Computed values

Q: What does PET-OMAD-S (machine-learned potential) give for tetragonal HfSiO (No. 129)?
A: The lowest optical phonon at the zone centre (negative if imaginary) is 101.2 cm⁻¹, the mean linear thermal expansion coefficient at 300 K is 11.87 10⁻⁶/K, the thermal expansion coefficient across the c axis at 300 K is 14.02 10⁻⁶/K, the thermal expansion coefficient along the c axis at 300 K is 7.571 10⁻⁶/K, the mean Grüneisen parameter at 300 K is 2.374 and the heat capacity at constant pressure at 300 K is 64.65 J/(mol K).

Q: What does PBEsol, harmonic give for KLa2CuTeS3 (Cmcm) (element: Cu)?
A: The ratio of the lowest phonon gap's upper edge to its lower (1 if there is no gap) by PBEsol is 1.08, the zero-point energy by PBEsol is 26.6 meV per atom, the vibrational entropy at 298 K by PBEsol is 312.8 J/(mol K), the mean frequency of Cu's vibrations by PBEsol is 102 cm⁻¹, the mean force constant of Cu by PBEsol is 49 N/m and the root-mean-square displacement of Cu along one axis at 0 K by PBEsol is 0.0568 Å.

Q: What does r2SCAN, quasi-harmonic to first order, at constant pressure, with the electrons' part, if any give for CaAgSb (Pnma)?
A: The heat capacity at constant pressure at 300 K by r2SCAN is 75.3 J/(mol K).

In the lab, Ca (Fm-3m) shows a heat capacity of 25.2 J/(mol K) (fcc) and a standard entropy of 41.42 J/(mol K) (α, 298.15 K).
Q: What does PBE give for fcc calcium (Ca)?
A: The heat capacity at constant pressure at 300 K is 25.70 J/(mol K) and the entropy at 298.15 K is 42.87 J/(mol K).

Q: What does PET-OMAD-S (machine-learned potential) give for CdZnS2 (P-4m2)?
A: The lowest optical phonon at the zone centre (negative if imaginary) is 69.72 cm⁻¹, the mean linear thermal expansion coefficient at 300 K is 4.982 10⁻⁶/K, the mean Grüneisen parameter at 300 K is 0.578, the heat capacity at constant pressure at 300 K is 91.72 J/(mol K) and the entropy at 298.15 K is 131.56 J/(mol K).

Experiment gives BeO (P63mc) a heat capacity of 6.11 cal/(mol K) (α, 298 K).
Task: estimate the r2SCAN, harmonic, at constant volume result for wurtzite beryllium oxide (BeO) (No. 186).
Answer: harmonic heat capacity at 298 K by r2SCAN 25.0 J/(mol K)

Task: estimate the PBEsol result for O3-NaScO₂.
Answer: entropy at 298.15 K 73.04 J/(mol K)

Q: What does PBEsol, quasi-harmonic to first order, at constant pressure, with the electrons' part, if any give for tetragonal intermetallic La₂NiGa₁₀ (No. 139)?
A: The heat capacity at constant pressure at 300 K by PBEsol is 320 J/(mol K).